At the MACE-MPA-0 (machine-learned potential) level, Zn2Au2Ca3Sb4 (space group #164) shows a unit cell volume (Z = 1) of 287.1 Å³ and a volume per atom of 26.10 Å³. According to HSE06, L10 FeNi (space group #123) (remark: doubtful: it relaxed to a cell whose proportions differ from the given one's by over 8%) has a unit cell volume of 23.80 Å³ and a number of atoms in the cell of 2.